compound	space group	functional	interband part of Im ε(ω) at a photon energy of 0.5 eV	interband part of Im ε(ω) at a photon energy of 0.75 eV	interband part of Im ε(ω) at a photon energy of 1 eV	interband part of Im ε(ω) at a photon energy of 1.25 eV	interband part of Im ε(ω) at a photon energy of 1.5 eV	interband part of Im ε(ω) at a photon energy of 2 eV
SrRhSb	P2₁/c	r2SCAN+rVV10	22	25	32	27	19	15